Compound & Symmetry & Theory & Result \\
\hline
Y3Mg3AuAl2 & P-62m & r²SCAN & interband ε2 at 0.5 eV 58; interband ε2 at 0.75 eV 45; interband ε2 at 1 eV 36; interband ε2 at 1.25 eV 28; interband ε2 at 1.5 eV 30; interband ε2 at 2 eV 21 \\
Y6Ru5Cu & Cmmm, no. 65 & r²SCAN & interband ε2 at 3 eV 10; interband ε2 at 5 eV 9.4 \\
ordered V2W2.5Mo0.5 & C2/m, no. 12 & r²SCAN & interband ε2 at 3 eV 19; interband ε2 at 5 eV 21 \\
Ag4AuGa3 & I4/mmm & r²SCAN & interband ε2 at 0.5 eV 48; interband ε2 at 0.75 eV 59; interband ε2 at 1 eV 48; interband ε2 at 1.25 eV 33; interband ε2 at 1.5 eV 26; interband ε2 at 2 eV 13 \\
Ba4InSn3 & Pmm2, no. 25 & r²SCAN & interband ε2 at 0.5 eV 6.8; interband ε2 at 0.75 eV 12; interband ε2 at 1 eV 7.4; interband ε2 at 1.25 eV 7.9; interband ε2 at 1.5 eV 9.9; interband ε2 at 2 eV 15 \\
NiTi3S6 & R-3 & r²SCAN & interband ε2 at 3 eV 8.2; interband ε2 at 5 eV 8.4 \\
Pd8GaGe2 & C2/m & r²SCAN & interband ε2 at 0.5 eV 75; interband ε2 at 0.75 eV 47; interband ε2 at 1 eV 24; interband ε2 at 1.25 eV 20; interband ε2 at 1.5 eV 19; interband ε2 at 2 eV 18 \\
Sc4NiRh & C2/c, no. 15 & r²SCAN & interband ε2 at 0.5 eV 82; interband ε2 at 0.75 eV 43; interband ε2 at 1 eV 30; interband ε2 at 1.25 eV 24; interband ε2 at 1.5 eV 20; interband ε2 at 2 eV 15 \\